Simulation summary

[r²SCAN+rVV10 with HSE06 band edges] InN(11-20) [P63mc] with an InP(110) [F-43m] overlayer: VBO (film relative to the substrate) = 0.85 eV, CBO (film relative to the substrate) = 1.55 eV
[r²SCAN shifted to the HSE06 gap] BaCaMgF6 (space group P-31c): long-wavelength index of refraction = 1.41, electronic part of the relative permittivity (ε_el) = 2.00, real refractive index (589 nm) = 1.42, double refraction at long wavelengths = 0.008, birefringence Δn at 589 nm = 0.008, ν_d = 99
[r²SCAN+rVV10] Fe(110) bonded to CaCO3(10−14) (remark: this method failed a lab check: a work of adhesion's change between two substrates): interfacial cleavage energy = 0.81 J m⁻², work of adhesion W_ad (at most 2γ_metal) = 0.81 J m⁻², contact angle = 136 degrees
[r²SCAN+rVV10] a-Hf0.41Al0.39Si0.2OxNy (N/(N+O) = 0.45) (remark: a learned potential made the glass; this method failed its lab check; its conductivities tend to be low): Allen–Feldman thermal conductivity κ_AF at T = 600 K = 1.02 W m-1 K-1